Formula; Symmetry; Theory; Remark; Result
InB2P2Sb; P3m1; MS0; -; unit-cell volume (6 atoms) 109.7 Å³
cubic SrCl2; -; vdW-DF-cx; -; volume of the unit cell (Z = 4) 333.7 Å³
Cu3Ge; Pm-3m; PET-MAD-S 1.6 (machine-learned potential); -; "unit-cell volume 49.56 Å³; number of atoms in the cell 4; volume per atom 12.39 Å³"
Ga2NP; P3m1; MACE-MPA-0 (machine-learned potential); -; "unit cell volume 64.40 Å³; number of formula units Z 1; volume per atom 16.10 Å³"
MgMnO2; R-3m; DFT (PBE); not the ground state; "unit cell volume (hexagonal axes) 125.0 Å³; number of formula units Z 3; volume per atom 10.42 Å³"
C19H17ClO2; P-1; r²SCAN+rVV10; -; unit-cell volume (78 atoms) 729.3 Å³
β-FeB; -; PET-OMat-S (machine-learned potential); -; "volume of the conventional unit cell 63.75 Å³; number of formula units Z 4"
Bi2O2Se; I4/mmm; DFT (PBEsol); -; "cell volume V 182.3 Å³; number of formula units Z 2"
UPt2GaSi; I4mm; r2SCAN meta-GGA; -; "unit cell volume (Z = 2) 177.6 Å³; volume per atom 17.76 Å³"
Ti5NbMo4Co2; I4/mmm; SevenNet-0 (machine-learned potential); -; "unit-cell volume 363.8 Å³; number of atoms in the cell 24"
Cd2ZnHgSSe3; Pm; DFT (PBEsol); -; volume of the unit cell (8 atoms) 207.6 Å³
Sc2InS4; Fd-3m; r2SCAN meta-GGA; -; "cell volume (56 atoms) 1266 Å³; volume per atom 22.60 Å³"
Hf2FeSi; Cmcm; r2SCAN meta-GGA; -; "unit cell volume 262.7 Å³; number of atoms in the cell 16"
Co7Ni2; P-31m; DFT (PBEsol); -; "unit-cell volume 93.57 Å³; number of atoms in the cell 9; volume per atom 10.40 Å³"
C4H14I2CoN2O6; P2_1/c; PET-OMat-S (machine-learned potential); -; "cell volume V 749.4 Å³; number of atoms in the cell 58"
Y8P4TeSe3; Imm2; DFT (PBEsol); -; "cell volume V 748.0 Å³; number of formula units Z 2"